First-principles data

Q: What does r2SCAN+U+rVV10 give for SnVBr<sub>4</sub> in P2/m, No. 10?
A: The in-plane m<sub>h</sub>* is 2.0 mₑ, the m<sub>h</sub>* (DOS) is 1.6 mₑ, the hole effective density of states (Nv) at room temperature is 5.1e+19 cm⁻³, the energy separation to the next valence band of the same spin is 0.58 eV and the separation of the valence-band edges of the two spin channels is 0.56 eV.

Task: estimate the r2SCAN+rVV10 result for V(SO4)2Cl in C2/m.
Answer: in-plane m<sub>h</sub>* 4.8 mₑ, m<sub>h</sub>* (DOS) 9.6 mₑ, hole effective density of states (Nv) at room temperature 7.5e+20 cm⁻³, energy separation to the next valence band of the same spin 0.16 eV and separation of the valence-band edges of the two spin channels 0.11 eV